PET-OMat-S (machine-learned potential) predicts that La₄NiPdN₄ (Cmmm) has a unit cell volume (20 atoms) of 351.5 Å³.

r²SCAN gives MgBi₂O₄ (C2/m) a unit cell volume of 210.3 Å³ and a number of atoms in the cell of 14.

MACE-MPA-0 (machine-learned potential) gives AuMn (P4/nmm) (remark: not the ground state) a unit cell volume (Z = 2) of 66.37 Å³.

r²SCAN gives NdZn₃As₃ (P6₃/mmc) a unit cell volume (Z = 2) of 308.1 Å³ and a volume per atom of 22.01 Å³.